1. Ca$_2$CuSi (Amm2, no. 38): PET-OMAD-S (machine-learned potential) E$_{form}$ -0.34 eV per atom
2. Hf$_3$TiC$_2$N$_2$ (P4/mmm, no. 123): LDA E$_{form}$ -1.63 eV per atom
3. Y$_3$SbBi$_2$ (P$\bar{3}$m1, no. 164): PBEsol E$_{form}$ -1.04 eV per atom
4. Y$_4$NO$_3$ (Pm$\bar{3}$m, no. 221): LDA E$_{form}$ -3.06 eV per atom